Compound; Space group; Functional; Unit cell volume [Å³]; Number of atoms in the cell
CsAsCl4; P21; r2SCAN; 403.9; 12